r²SCAN gives Bi2Se2S (space group R-3m) a net magnetic moment μ of 0.0 μB/atom.
PBEsol+SOC gives Ni4Pd (space group C2/m) a net magnetic moment μ of 0.6 μB/atom.
r²SCAN predicts that Pt6CoFe2 (space group Fmmm) has a net magnetic moment μ of 1.2 μB/atom.
r2SCAN+rVV10 gives brucite magnesium dihydroxide (space group P-3m1) a net magnetic moment μ of 0.0 μB/atom.